Calculated properties

Crystal & Symmetry & System & Method & Mean transverse strain [%] \\
\hline
Ru2CoNi2Al3 & R3m & +3% [1-100] uniaxial strain & DFT (PBEsol) & -0.958 \\
CuAl2-type FeGe2 & - & -1.5% [001] uniaxial strain & r2SCAN meta-GGA & 0.250 \\
Co2NiGe2 & R3m & +0.8% [11-20] uniaxial strain & r2SCAN meta-GGA & -0.315 \\